Simulation summary

Formula, Space group, System, Functional, Result
Co4IrTa, F-43m, -, PBEsol+DMFT, Sommerfeld coefficient γ 81.78 mJ/(mol K²)
Mn3BaAs3, P63/m, "(0001) facet, 10.2 Å thick layer", PBEsol+DMFT, Sommerfeld coefficient γ 65.338 mJ/(mol K²)
Ga2V4N, I41/amd, -, r2SCAN, ΔE_hull 66 meV/atom; energy of cohesion 4.74 eV/atom; total DOS at the Fermi energy 0.45 per eV per atom; band value of the electronic specific heat coefficient 7.35 mJ/(mol K²); ρ_calc 6.68 g/cm³
ZnAu2PdY4, R-3m, -, PBEsol+DMFT, Sommerfeld coefficient γ 9.304 mJ/(mol K²)
RhPtAg, P2/m, 1 + 1 superlattice, PBEsol+DMFT, Sommerfeld coefficient γ 15.180 mJ/(mol K²)
CuPd3Sr2Ge4, P-4m2, -, r2SCAN, ΔE_hull 37 meV/atom; energy of cohesion 4.14 eV/atom; total DOS at the Fermi energy 0.44 per eV per atom; band value of the electronic specific heat coefficient 10.3 mJ/(mol K²); ρ_calc 7.22 g/cm³
ZnBa2Ge2, C2/m, -, r2SCAN, ΔE_hull 73 meV/atom; energy of cohesion 3.23 eV/atom; total DOS at the Fermi energy 0.04 per eV per atom; band value of the electronic specific heat coefficient 0.45 mJ/(mol K²); ρ_calc 5.68 g/cm³
Nb5Se8, C2/m, -, r2SCAN, ΔE_hull 65 meV/atom; energy of cohesion 5.01 eV/atom; total DOS at the Fermi energy 0.37 per eV per atom; band value of the electronic specific heat coefficient 11.3 mJ/(mol K²); ρ_calc 6.48 g/cm³
GaRh4Ni4, I4/mmm, -, r2SCAN, ΔE_hull 87 meV/atom; energy of cohesion 4.90 eV/atom; total DOS at the Fermi energy 1.26 per eV per atom; band value of the electronic specific heat coefficient 26.73 mJ/(mol K²); ρ_calc 10.65 g/cm³
Al2TbGe2, P-3m1, -, r2SCAN, ΔE_hull 0.0 meV/atom; total DOS at the Fermi energy 0.29 per eV per atom; band value of the electronic specific heat coefficient 3.40 mJ/(mol K²); ρ_calc 5.74 g/cm³
PdTi4Si, P4/mcc, -, r2SCAN, ΔE_hull 90 meV/atom; energy of cohesion 5.08 eV/atom; total DOS at the Fermi energy 0.63 per eV per atom; band value of the electronic specific heat coefficient 8.88 mJ/(mol K²); ρ_calc 5.55 g/cm³
La5NS4, R-3m, -, r2SCAN, ΔE_hull 24 meV/atom; energy of cohesion 5.86 eV/atom; total DOS at the Fermi energy 0.45 per eV per atom; band value of the electronic specific heat coefficient 10.6 mJ/(mol K²); ρ_calc 5.80 g/cm³
Cu2Cr2As3O, P4/nmm, -, r2SCAN+rVV10, ΔE_hull 224 meV/atom; energy of cohesion 3.91 eV/atom; total DOS at the Fermi energy 0.38 per eV per atom; band value of the electronic specific heat coefficient 7.20 mJ/(mol K²); ρ_calc 6.20 g/cm³
Ca3SrN2Br2, Pm, -, PET-OMAD-S (machine-learned potential), orientation-averaged linear thermal expansion coefficient α_L(300 K) 16.92 ×10⁻⁶ K⁻¹; Grüneisen parameter at 300 K 1.534; Cp (300 K) 186.56 J/(mol K); absolute entropy at 298.15 K 246.56 J/(mol K)
SrNiN, P42/mmc, -, "r2SCAN, harmonic", "first phonon band gap edge ratio from r2SCAN (upper/lower, 1 when there is no gap) 1.05; r2SCAN zero-point vibrational energy 53.5 meV/atom; r2SCAN phonon entropy S_ph(298 K) 75.9 J/(mol K)"
CuNiNb2, P4/mmm, -, r2SCAN, ΔE_hull 108 meV/atom; energy of cohesion 5.37 eV/atom; total DOS at the Fermi energy 0.76 per eV per atom; band value of the electronic specific heat coefficient 7.20 mJ/(mol K²); ρ_calc 8.89 g/cm³